Simulation summary

Task: estimate the r²SCAN+rVV10 result for I3IrTe6 in R-3c, #167.
Answer: effective hole mass parallel to the ab plane 0.86 m₀ and m_h* along c 0.23 m₀

Task: estimate the r²SCAN+rVV10 with HSE06 band edges result for F-43m GaP(110) on Pnnm InS(100).
Answer: valence band offset ΔE_v (positive if lower in InS) 1.43 eV and conduction band offset ΔE_c (positive if lower in InS) 1.76 eV